crystal; space group; functional; result
tetragonal FeIrPd; P4/nmm; DFT (r2SCAN); "unit cell volume 83.22 Å³; number of atoms in the cell 6"
triclinic La4Pt9Al24; P-1; DFT (r2SCAN); "unit cell volume 652.3 Å³; number of atoms in the cell 37; volume per atom 17.63 Å³"
In2SSeTe; P21/m; rVV10; unit cell volume (Z = 2) 276.7 Å³
orthorhombic CsRbLi2Br2Cl2; Amm2; DFT (PBEsol); "unit cell volume 478.1 Å³; number of formula units Z 2"